DFT results

r2SCAN+rVV10 gives C21H30AgF6Sb [R3] a ΔE_hull of 124 meV atom⁻¹, a cohesion energy of 4.49 eV/atom, a crystal density of 2.04 g/cm^3 and a SOC-corrected formation energy of -0.364 eV/atom.
r2SCAN+rVV10 predicts that NaTcCl4 (sodium technetium chloride) [P-1] has a ΔE_hull of 45 meV atom⁻¹, a cohesion energy of 3.53 eV/atom and a crystal density of 3.11 g/cm^3.
r2SCAN+U gives NaCuGaF6 (sodium copper gallium fluoride) [C2/c] a ΔE_hull of 10 meV atom⁻¹ and a crystal density of 4.00 g/cm^3.
r2SCAN meta-GGA gives monoclinic CuF2 a ΔE_hull of 0.0 meV atom⁻¹, a cohesion energy of 3.72 eV/atom and a crystal density of 4.90 g/cm^3. When CuF2 (P21/c) is measured, the cohesive energy is 3.55 eV per atom (heats of formation) and the density is 4.85 g/cm³.
r2SCAN meta-GGA predicts that AlCm3TiS7 [P63] has a ΔE_hull of 11 meV atom⁻¹, a cohesion energy of 5.32 eV/atom, a crystal density of 6.68 g/cm^3, a total moment μ_tot of 5 μB per formula unit and a SOC-corrected formation energy of -1.941 eV/atom.
r2SCAN+U predicts that RbCoPuCl6 (rubidium cobalt plutonium chloride) [P312] has a ΔE_hull of 41 meV atom⁻¹ and a crystal density of 3.45 g/cm^3.
r2SCAN meta-GGA gives K3NpO4(OH)2·2H2O [P21/c] a ΔE_hull of 0.0 meV atom⁻¹, a cohesion energy of 4.19 eV/atom, a crystal density of 3.71 g/cm^3 and a SOC-corrected formation energy of -1.785 eV/atom.
r2SCAN meta-GGA predicts that Rb2Pd3PtO6 (rubidium palladium platinum oxide) [R-3m] has a ΔE_hull of 0.0 meV atom⁻¹, a cohesion energy of 3.98 eV/atom, a crystal density of 6.08 g/cm^3 and a SOC-corrected formation energy of -0.941 eV/atom.
r2SCAN+rVV10 gives ordered Sb2Te1.5Se1.5 [Cm] a ΔE_hull of 3 meV atom⁻¹, a cohesion energy of 2.89 eV/atom, a crystal density of 6.11 g/cm^3 and a SOC-corrected formation energy of -0.205 eV/atom.
r2SCAN+U predicts that TlCdUCl6 (thallium cadmium uranium chloride) [P-31c] has a ΔE_hull of 53 meV atom⁻¹ and a crystal density of 4.31 g/cm^3.
r2SCAN+rVV10 gives CsLiPu2S4 (cesium lithium plutonium sulfide) [Cmcm] a ΔE_hull of 0.0 meV atom⁻¹, a cohesion energy of 4.70 eV/atom, a crystal density of 6.09 g/cm^3 and a SOC-corrected formation energy of -1.918 eV/atom.
r2SCAN+rVV10 predicts that FrBiTe2 (francium bismuth telluride) [R-3m] has a ΔE_hull of 0.0 meV atom⁻¹, a crystal density of 6.92 g/cm^3 and a SOC-corrected formation energy of -0.645 eV/atom.
r2SCAN+U+rVV10 predicts that Rb3TiCl4F2 [I4/mmm] has a ΔE_hull of 20 meV atom⁻¹ and a crystal density of 2.93 g/cm^3.
r2SCAN meta-GGA gives FO2V [Cc] a ΔE_hull of 4 meV atom⁻¹, a cohesion energy of 5.45 eV/atom and a crystal density of 3.47 g/cm^3.
r2SCAN meta-GGA gives Sr2RhRuO6 (strontium rhodium ruthenium oxide) [R-3] a ΔE_hull of 0.0 meV atom⁻¹, a cohesion energy of 5.22 eV/atom and a crystal density of 6.50 g/cm^3.
r2SCAN meta-GGA predicts that O6TeThTl2 [Fm-3m] has a ΔE_hull of 31 meV atom⁻¹, a cohesion energy of 4.88 eV/atom, a crystal density of 9.32 g/cm^3 and a SOC-corrected formation energy of -1.892 eV/atom.
r2SCAN+rVV10 predicts that La3AlS6 [Cmc21] has a ΔE_hull of 18 meV atom⁻¹, a cohesion energy of 5.72 eV/atom and a crystal density of 4.08 g/cm^3.
r2SCAN meta-GGA predicts that RbOsF6 [R-3] has a ΔE_hull of 0.0 meV atom⁻¹, a cohesion energy of 4.19 eV/atom, a crystal density of 5.10 g/cm^3 and a SOC-corrected formation energy of -2.420 eV/atom.
r2SCAN+U+rVV10 predicts that MnInCl3 (manganese indium chloride) [C2/m] has a ΔE_hull of 31 meV atom⁻¹ and a crystal density of 3.29 g/cm^3.
r2SCAN meta-GGA predicts that Li2Cu2IrO6 (lithium copper iridium oxide) [C2/m] has a ΔE_hull of 60 meV atom⁻¹, a cohesion energy of 4.32 eV/atom, a crystal density of 6.31 g/cm^3 and a SOC-corrected formation energy of -1.139 eV/atom.
r2SCAN meta-GGA predicts that LuGaO3 [P63cm] has a ΔE_hull of 12 meV atom⁻¹, a cohesion energy of 6.13 eV/atom and a crystal density of 8.23 g/cm^3. When LuGaO3 (phase not stated) is measured, the density is 8.8 g/cm³.
r2SCAN+rVV10 predicts that C7H8N2O3S [P-1] has a ΔE_hull of 201 meV atom⁻¹, a cohesion energy of 4.81 eV/atom and a crystal density of 1.68 g/cm^3.
r2SCAN meta-GGA predicts that Mg3TcH7 (magnesium technetium hydride) [P63/mmc] has a ΔE_hull of 0.0 meV atom⁻¹, a cohesion energy of 2.87 eV/atom and a crystal density of 2.82 g/cm^3.
r2SCAN+rVV10 predicts that Rb3ScCl6 (rubidium scandium chloride) [Fm-3m] has a ΔE_hull of 77 meV atom⁻¹, a cohesion energy of 3.84 eV/atom and a crystal density of 2.59 g/cm^3.